First-principles data

HSE06 run on amorphous Ga2O3, interstitial Cu (remark: this method failed its lab check; a learned potential made the glass; the carrier often lies away from the defect) finished: SD of the (+3/+2) level above EV over sites = 0.49 eV